Calculated properties

When LaNi₄Sn [Cmmm] is calculated with r2SCAN, the ρλ product along the least favorable axis is 13.3 ×10⁻¹⁶ Ω m².
We ran r2SCAN on TiNbFe₂ [P4/mmm] and found that its ρλ product along the least favorable axis is 8.23 ×10⁻¹⁶ Ω m² and its current spin polarization is 37 %.
We ran r2SCAN on AmAu4 [I4/mmm] and found that its ρλ product along the least favorable axis is 20.1 ×10⁻¹⁶ Ω m².
When Cu₃Rh₃S₈ [R3̄m] is calculated with r2SCAN, the ρλ product along the least favorable axis is 47.2 ×10⁻¹⁶ Ω m².
We ran r2SCAN on La4Rh3Zn [Pmm2] and found that its ρλ product along the least favorable axis is 19.5 ×10⁻¹⁶ Ω m².
When LaZn₂ [P6/mmm] is calculated with r2SCAN, the ρλ product along the least favorable axis is 14.1 ×10⁻¹⁶ Ω m² and the current spin polarization is 9 %.
When Ni12IrGe3 [P4/mmm] is calculated with r2SCAN, the ρλ product along the least favorable axis is 24.9 ×10⁻¹⁶ Ω m² and the current spin polarization is 27 %.
When Er3Ru4Si12 [Cmce] is calculated with r2SCAN, the ρλ product along the least favorable axis is 50.4 ×10⁻¹⁶ Ω m².